{"compound": "Rb3LaV2O8", "space_group": "P21/m", "method": "r2SCAN with spin–orbit coupling", "magnitude of the valence-band spin splitting [meV]": 0.00, "spin-splitting parameter α of the valence band [eV Å]": 0.00, "conduction-electron spin splitting [meV]": 0.00, "conduction-band spin-splitting coefficient α [eV Å]": 0.00}
{"compound": "CaAgScS3", "space_group": "P2_1/m", "system": "La_Ca, in the growth that favours it most", "method": "r2SCAN with HSE06 band edges", "E_f(q = +1, E_F = E_VBM) [eV]": -0.53, "E_f(q = 0, E_F = E_VBM) [eV]": 1.01}
{"compound": "Pd12Au3Sb", "space_group": "P4/mmm", "method": "DFT-r2SCAN", "⟨V_Bader⟩(Pd) [Å3]": 15.2, "⟨V_Bader⟩(Au) [Å3]": 17.4, "⟨V_Bader⟩(Sb) [Å3]": 16.4}
{"compound": "hexagonal lanthanum(0001) on top of hexagonal aluminum nitride (0001)A, fit 3", "method": "r2SCAN+rVV10 with HSE06 band edges", "remark": "this method failed a lab check: a barrier's change between two metals on one substrate", "Schottky barrier height for electrons [eV]": 3.08, "Schottky barrier height for holes [eV]": 2.56}
{"compound": "anti-bixbyite Mg3P2", "system": "N_P, site 8a at 0 0 0, in the growth that favours it most", "method": "r2SCAN with HSE06 band edges", "E_f(q = +2, E_F = E_VBM) [eV]": 2.10, "E_f(q = +1, E_F = E_VBM) [eV]": 1.14, "E_f(q = 0, E_F = E_VBM) [eV]": 1.20}
{"compound": "Zn0.54Ga0.23In0.23O1.23 glass", "method": "r2SCAN+rVV10", "remark": "a learned potential made the glass; this method failed its lab check; its conductivities tend to be low", "κ_AF(600 K) [W m-1 K-1]": 0.836}
{"compound": "Bi2MnFeO6", "space_group": "P1", "method": "r2SCAN+U", "energy above the hull (EAH) [meV/atom]": 29, "density [g/cm3]": 8.24, "E_form (SOC) [eV per atom]": -1.502}
{"compound": "Ga4SnBi2Te", "space_group": "I-42m", "method": "r2SCAN+rVV10", "formation enthalpy [eV per atom]": -0.08}
{"compound": "CaCd2P2", "space_group": "P-3m1", "method": "an optimally tuned hybrid (PBE-based)", "SR exact-exchange weight from optimal tuning [%]": 19.0, "⟨r²⟩ − ⟨r⟩² of the Wannier function used for tuning [Å²]": 3.89}
{"compound": "Ni3Sb2", "space_group": "Ibam", "method": "DFT-r2SCAN", "optical dielectric constant (real part, 633 nm)": -4.3, "dielectric loss factor ε″ at 633 nm wavelength": 22}
{"compound": "InGa3O6", "space_group": "P-1", "system": "Fe_Ga, site 2i at 0.42 0.69 0.82", "method": "r2SCAN with HSE06 band edges", "unpaired electron count at charge +2": 3, "unpaired electron count at charge +1": 4, "unpaired electron count at charge 0": 5}
{"compound": "NbGe2", "space_group": "P3_212", "system": "Cd_Ge, 1 in 18", "method": "DFT-PBEsol", "density of electronic states g(E) within roughly 0.4 eV on either side of the Fermi level [states/eV per atom]": 0.347}